[r²SCAN+U] Mo4Sc2Fe2NiMg3O16 [P2/m]: energetic preference for ferromagnetism over the lowest-lying alternative ordering = -174 meV per magnetic atom